Simulation summary

Within PBEsol, LiInHf2O6 (space group Pmm2) is found to have a volume of the unit cell of 139.7 Å³ and a number of atoms in the cell of 10.
Au3Cu5 (space group #65) was studied in r2SCAN+SOC, where its volume of the unit cell (16 atoms) equals 220.1 Å³ and its volume per atom equals 13.75 Å³.
MgCd3Hg2Te6 (space group #156) was studied in HISS+SOC, where its volume of the unit cell equals 413.0 Å³ and its number of formula units Z equals 1.
Within GFN1-xTB (tight binding), RuCo2NiSi8 (space group R3m) is found to have a volume of the unit cell (hexagonal axes) of 527.0 Å³ and a number of formula units Z of 3.
Na6PbO5 (space group #107) was studied in WC, where its volume of the unit cell equals 337.7 Å³ and its number of atoms in the cell equals 24.
ZrNiSi (space group #62) was studied in r2SCAN, where its volume of the unit cell (12 atoms) equals 178.2 Å³.
Within r2SCAN-L, Fe6O (space group #162) is found to have a volume of the unit cell (Z = 1) of 80.42 Å³.
CdBe4Te5 (space group #82) was studied in r2SCAN, where its volume of the unit cell (Z = 2) equals 495.2 Å³.
rhombohedral BaTiO3 (space group R3m) was studied in r2SCAN, where its volume of the unit cell (hexagonal axes) equals 194.8 Å³, its number of atoms in the cell equals 15 and its volume per atom equals 12.99 Å³.
Within vdW-DF3-opt1, ZnGeSe2 (space group #156) is found to have a volume of the unit cell (Z = 1) of 91.88 Å³.
Within PET-MAD-S 1.6+D3(BJ) (machine-learned potential), La3YCu4S4Te4 (space group P1) is found to have a volume of the unit cell (Z = 1) of 364.2 Å³.
Within r2SCAN, Sc5IrZn4 (space group #123) is found to have a volume of the unit cell of 180.5 Å³ and a number of formula units Z of 1.
Zn8SeTe7 (space group P-4m2) was studied in PET-OMat-S (machine-learned potential), where its volume of the unit cell equals 460.6 Å³ and its number of atoms in the cell equals 16.
Pd3Bi2AlCl2 (space group I-4m2) was studied in PBE+D3(BJ), where its volume of the unit cell equals 348.5 Å³ and its number of formula units Z equals 2.
Within MACE-MPA-0 (machine-learned potential), Ta2NbN3 (space group #174) is found to have a volume of the unit cell of 68.12 Å³, a number of formula units Z of 1 and a volume per atom of 11.35 Å³.
TaP (tantalum monophosphide) (space group #109) was studied in r2SCAN, where its volume of the unit cell (Z = 4) equals 125.8 Å³.
Within HSE06, SrMgSn2O6 (space group R3) is found to have a volume of the unit cell (hexagonal axes) of 381.5 Å³, a number of formula units Z of 3 and a volume per atom of 12.72 Å³.
Ba2InAlO5 (space group Imma) was studied in PBEsol, where its volume of the unit cell equals 543.5 Å³ and its number of formula units Z equals 4.
CdAs2 (cadmium diarsenide) (space group #98) was studied in LDA, where its volume of the unit cell equals 284.0 Å³ and its number of formula units Z equals 4.
Within r2SCAN, Hf2TiSnO8 (space group #3) is found to have a volume of the unit cell (12 atoms) of 159.6 Å³.
SnSTe (space group #156) was studied in r2SCAN+rVV10, where its volume of the unit cell (Z = 1) equals 82.96 Å³.
Within vdW-DF-C09, MgLaNi2P2 (space group P-3m1) is found to have a volume of the unit cell (6 atoms) of 93.79 Å³ and a volume per atom of 15.63 Å³.
Within r2SCAN+rVV10, CoPt2IrTe6 (space group #160) is found to have a volume of the unit cell (hexagonal axes) of 696.9 Å³, a number of atoms in the cell of 30 and a volume per atom of 23.23 Å³.
Y2Ga3 (space group #63) was studied in r2SCAN, where its volume of the unit cell (20 atoms) equals 442.2 Å³ and its volume per atom equals 22.11 Å³.
Within HSE06, KCd2InTe4 (space group #121) is found to have a volume of the unit cell of 628.8 Å³ and a number of formula units Z of 2.
TaPt6Si4 (space group P-6m2) was studied in r2SCAN+SOC, where its volume of the unit cell equals 165.9 Å³ and its number of formula units Z equals 1.
ZnPtS2 (space group P-4m2) was studied in r2SCAN+rVV10, where its volume of the unit cell (24 atoms) equals 452.4 Å³ and its volume per atom equals 18.85 Å³.
KAg4Br5 (space group #20) was studied in r2SCAN+rVV10, where its volume of the unit cell equals 1018 Å³ and its number of atoms in the cell equals 40.
Within r2SCAN, Pb7Cr8PoO32 (space group P1) is found to have a volume of the unit cell of 697.9 Å³ and a number of atoms in the cell of 48.
FeAlGe2O7 (space group #2) was studied in r2SCAN+U, where its volume of the unit cell (Z = 2) equals 207.9 Å³ and its volume per atom equals 9.450 Å³.
Within r2SCAN, Ag2FeGeSe4 (space group #121) is found to have a volume of the unit cell of 396.0 Å³ and a number of atoms in the cell of 16.
Within r2SCAN, CoNi3Sn4 (space group #164) is found to have a volume of the unit cell (8 atoms) of 135.6 Å³.